At the r²SCAN level, orthorhombic Hf₃Co₄Si₄ in Immm shows a conventional cell volume (Z = 2) of 301.6 Å³ and a volume per atom of 13.71 Å³.
According to GGA-PBEsol, cubic TaAlAg₄ in F4̄3m has a conventional cell volume (24 atoms) of 416.5 Å³ and a volume per atom of 17.35 Å³.
According to r²SCAN, cubic Cu₃ScAl₄O₁₂ in Im3̄ has a conventional cell volume of 351.6 Å³ and a number of atoms in the cell of 40.
According to r²SCAN, Y3NiAl3Ge2 in P-62m has a conventional cell volume (Z = 1) of 173.5 Å³.
According to GGA-PBEsol, monoclinic HfTi₄N in C2/c has a conventional cell volume (Z = 4) of 368.6 Å³ and a volume per atom of 15.36 Å³.
At the r²SCAN level, ZnMn2S4 in Fd-3m shows a conventional cell volume of 1038 Å³ and a number of atoms in the cell of 56.
According to r2SCAN+U, hexagonal MnInO₃ in P6₃/mmc has a conventional cell volume (10 atoms) of 116.3 Å³.
According to PET-OMat-S (machine-learned potential), tetragonal ZrRuPdGa in I4̄m2 has a conventional cell volume of 129.0 Å³, a number of formula units Z of 2 and a volume per atom of 16.13 Å³.
At the HSE level, orthorhombic Mg₂TaN₃ in Cmc2₁ shows a conventional cell volume (24 atoms) of 315.8 Å³.
According to r²SCAN, tetragonal CdTaNO₂ in P4mm has a conventional cell volume (5 atoms) of 66.19 Å³.
According to SevenNet-0 (machine-learned potential), orthorhombic Mg₃ZnS₃O in Amm2 has a conventional cell volume of 273.6 Å³ and a number of formula units Z of 2.
According to r²SCAN, monoclinic InAl₃N₃Sb in Cm has a conventional cell volume of 256.4 Å³ and a number of atoms in the cell of 16.
At the LAK level, cubic Au₂S in Pn3̄m shows a conventional cell volume of 153.5 Å³ and a number of atoms in the cell of 6.
At the GGA-PBE level, GeNbCSn in Pmm2 shows a conventional cell volume (4 atoms) of 79.85 Å³ and a volume per atom of 19.96 Å³.
At the PET-OMAD-S (machine-learned potential) level, orthorhombic MgCuAl in Imma shows a conventional cell volume (12 atoms) of 185.6 Å³.
According to TM, tetragonal ordered GaAs₀.₂₅Sb₀.₇₅ in P4̄m2 has a conventional cell volume of 213.9 Å³, a number of atoms in the cell of 8 and a volume per atom of 26.74 Å³.
At the r²SCAN level, tetragonal Y₈CuAu₅Zn₂ in I4/mmm shows a conventional cell volume (Z = 2) of 725.1 Å³.
According to GGA-PBE, rhombohedral Ni₃GaSn in R3̄m has a conventional cell volume (hexagonal axes, Z = 6) of 432.0 Å³.
At the r2SCAN+rVV10 level, rhombohedral K₃Pm₃US₈ in R3̄m shows a conventional cell volume (hexagonal axes, 45 atoms) of 1290 Å³.
According to GGA-PBEsol, orthorhombic WGe in Pmma has a conventional cell volume (Z = 2) of 59.72 Å³.
According to LDA, monoclinic Cd₂Ge₃O₈ in C2/m has a conventional cell volume (26 atoms) of 287.8 Å³.
According to r²SCAN, rhombohedral CdAg₄As₂ in R3̄m has a conventional cell volume (hexagonal axes, Z = 3) of 396.1 Å³.
At the MACE-MPA-0 (machine-learned potential) level, orthorhombic CaGeO₃ perovskite shows a conventional cell volume of 215.5 Å³ and a number of atoms in the cell of 20.
According to r²SCAN, rhombohedral Y₄PdAg₂Ga in R3̄m has a conventional cell volume (hexagonal axes, Z = 3) of 550.6 Å³ and a volume per atom of 22.94 Å³.
At the PBE+D3(BJ) level, VSeTe in P3m1 shows a conventional cell volume (Z = 4) of 257.7 Å³.
According to r²SCAN, rhombohedral CsTlBr₂ in R3̄m has a conventional cell volume (hexagonal axes, 12 atoms) of 512.4 Å³.
According to r²SCAN, orthorhombic Mg₂Rh₃Al in Cmmm has a conventional cell volume (Z = 2) of 169.7 Å³.
At the r²SCAN level, tetragonal CaMn₂As₂ in P4/nmm (remark: not the ground state) shows a conventional cell volume (10 atoms) of 206.8 Å³.
At the LDA level, pyrite-type CdS₂ in Pa3̄ shows a conventional cell volume (12 atoms) of 239.5 Å³.
According to r²SCAN, orthorhombic Ta₃VN₆ in Cmm2 has a conventional cell volume (Z = 2) of 198.0 Å³ and a volume per atom of 9.900 Å³.
According to HSE, gamma-Ca₃(PO₄)₂ has a conventional cell volume (hexagonal axes, 39 atoms) of 447.7 Å³.
At the MACE-MPA-0+D3(BJ) (machine-learned potential) level, rhombohedral ScBiO₃ in R3c shows a conventional cell volume (hexagonal axes, 30 atoms) of 415.5 Å³.